DFT results

## Mg2CdZn2Se5 (R3m), (11-20) surface, 8.2 Å film
r2SCAN+D3(BJ)-ATM results
surface energy γ: 0.5 J/m^2

## U₂C₂Se (C2/c), (31-1) surface
r2SCAN+rVV10 results
surface energy γ: 1.2 J/m^2